First-principles data

[r²SCAN+rVV10] SiNF(010) surface (Pmn2_1), top layer F, then Si: cleavage energy E_cl = 28.5 meV/Å², mean in-plane tensile surface stress = 0.4 N/m